Computed values

B1 uranium arsenide(001), 14.2-Å-thick slab by rVV10 (remark: doubtful: it includes the strain energy of another functional's geometry) -> surface energy γ 1.05 J/m2
Sr₆Nb₂O₁₁(21̄0) (P1) by r2SCAN+rVV10 -> surface energy γ 1.18 J/m2
Ti₃FeRh₂(110) (P4/mmm), 6.2-Å-thick slab by LDA (remark: doubtful: it includes the strain energy of another functional's geometry) -> surface energy γ 2.50 J/m2
potassium dimolybdate(012) (P1̄) by r²SCAN -> surface energy γ 0.27 J/m2
Ba₂FeSbS₅(010) (Pnma), Ba termination above S by r2SCAN+rVV10 -> surface energy γ 0.54 J/m2
TiV₂(001) (I4/mmm) by r²SCAN -> surface energy γ 2.12 J/m2
Cu₂HgSiTe₃Se(001) (Cm) by r2SCAN+rVV10 -> surface energy γ 0.44 J/m2
stannite-type Cu₂FeGeSe₄(001) by r²SCAN (remark: may be polar) -> surface energy γ 0.78 J/m2
CaBe₂As₂(101) (Pnma) by r2SCAN+rVV10 -> surface energy γ 0.93 J/m2
Ru2PtCuAl2 (P4/mmm), (110) surface, 8.5 Å film by r2SCAN+rVV10+SOC (remark: doubtful: it includes the strain energy of another functional's geometry) -> surface energy γ 2.19 J/m2
Ca2CdSe3 (Cc), (101) surface by r2SCAN+rVV10 -> surface energy γ 0.54 J/m2
RbNaS(100) (P4/nmm), RbNaS termination above RbNaS by r2SCAN+rVV10 -> surface energy γ 0.49 J/m2
potassium selenate tellurate(111̄) (C2/c), KO (out of KO₂) termination above O (out of OSe), Se (out of OSe), O, H, O (out of KO₂) and 2 H by r²SCAN -> surface energy γ 0.32 J/m2
SrSiAs₂(102) (I4̄2d) by r2SCAN+rVV10 -> surface energy γ 0.78 J/m2
NiGeO₃(0001) (R3̄), 18.2-Å-thick slab by HSE06 -> surface energy γ 0.83 J/m2
NbC₆(0001) (R3̄m) by r²SCAN (remark: perhaps lowered by a distortion) -> surface energy γ 0.58 J/m2
Mg3CdTe4 (P-43m), (331) surface by r2SCAN+rVV10 -> surface energy γ 0.54 J/m2
TbGa(010) (Cmcm), Tb termination above Ga by r²SCAN -> surface energy γ 0.83 J/m2
Ti₂Os₄AlSb(113) (P4/mmm) by r²SCAN -> surface energy γ 2.67 J/m2
AlReO₄(211) (I4̄m2) by r²SCAN -> surface energy γ 0.97 J/m2
TaW₆(101̄0) (R3̄), 10.3-Å-thick slab by PBEsol -> surface energy γ 3.73 J/m2
CaMg₆MnO₈(201) (P4/mmm) by r2SCAN+U -> surface energy γ 1.10 J/m2
Zr₂Ta₂CuC₃(0001) (P6₃/mmc) by r²SCAN -> surface energy γ 1.87 J/m2
Zr₅₄Os₁₇(121) (Immm) by r²SCAN -> surface energy γ 1.97 J/m2